Calculated properties

Ni6GaAs [P4/mmm]
functional: N12
unit cell volume: 87.60 Å³
number of atoms in the cell: 8
volume per atom: 10.95 Å³

Mo$_{2}$GeC [P6$_{3}$/mmc]
functional: DFT (r2SCAN)
unit cell volume: 106.2 Å³
number of formula units Z: 2

15R-zinc sulfide
functional: hybrid DFT (HSE06)
unit cell volume (hexagonal axes, Z = 15): 599.0 Å³

Ca2ScCAs [P4/mmm]
functional: DFT (r2SCAN)
unit cell volume: 105.5 Å³
number of atoms in the cell: 5

cementite-type nickel carbide
functional: DFT (r2SCAN)
unit cell volume (16 atoms): 145.3 Å³

Mn2Au4Ag3 [C2/m]
functional: DFT (r2SCAN)
unit cell volume (18 atoms): 304.8 Å³

intermetallic PtCoNi [P3m1]
functional: DFT (r2SCAN)
unit cell volume: 75.46 Å³
number of formula units Z: 2

MgSn2ZnO4 [Pm]
functional: DFT (PBEsol)
unit cell volume (8 atoms): 115.6 Å³
volume per atom: 14.45 Å³

magnesium indium aluminum oxide (MgInAlO$_{4}$) [Imma]
functional: r2SCAN+D3(BJ)
unit cell volume: 308.7 Å³
number of atoms in the cell: 28

BaCu2Cd(CN)6 [P1]
functional: DFT (r2SCAN)
unit cell volume: 319.2 Å³
number of formula units Z: 1
volume per atom: 19.95 Å³

ThSn2O4 [I4/mmm]
functional: r2SCAN+rVV10
unit cell volume (Z = 2): 228.9 Å³

Al$_{2}$SiTe [I-42d]
functional: DFT (LDA)
unit cell volume: 409.5 Å³
number of atoms in the cell: 16

intermetallic IrRh$_{2}$Zn [Cmmm]
functional: DFT (PBEsol)
unit cell volume (8 atoms): 108.5 Å³

PtPdIn [C2/m]
functional: DFT (r2SCAN)
unit cell volume: 199.2 Å³
number of atoms in the cell: 12

antifluorite potassium telluride
functional: WC
unit cell volume (12 atoms): 535.2 Å³

platinum iridium oxide (Pt$_{2}$IrO$_{6}$) [Pmn2$_{1}$]
functional: DFT (r2SCAN)
unit cell volume: 192.6 Å³
number of atoms in the cell: 18

YSbTe [P4/nmm]
functional: r2SCAN+rVV10
unit cell volume (Z = 2): 167.6 Å³
volume per atom: 27.93 Å³

Zr$_{6}$Hf$_{6}$Mg$_{2}$CaLi$_{18}$N$_{24}$ [C2/m]
functional: DFT (r2SCAN)
unit cell volume (Z = 2): 1216 Å³
volume per atom: 10.67 Å³

silicon-XII
functional: Tersoff (force field)
unit cell volume (hexagonal axes): 436.6 Å³
number of atoms in the cell: 24

Au$_{2}$GeTe$_{3}$ [Cmc2$_{1}$]
functional: r2SCAN+D3(BJ)
remark: doubtful: the cells may differ in a second way, such as a distortion that only some of them made, so their differences needn't come from the stated change
unit cell volume (Z = 4): 717.8 Å³

CaC2-type barium carbide
functional: hybrid DFT (HSE06)
unit cell volume: 138.2 Å³
number of atoms in the cell: 6

SnIr2O7 [P21/c]
functional: HSE06+D3
unit cell volume (40 atoms): 450.4 Å³

Cu$_{3}$Mn$_{3}$SbP$_{2}$ [P-6]
functional: DFT (PBE)
remark: not the ground state
unit cell volume (Z = 1): 125.7 Å³
volume per atom: 13.96 Å³

cotunnite hafnium oxide
functional: DFT (PBE)
unit cell volume (12 atoms): 120.3 Å³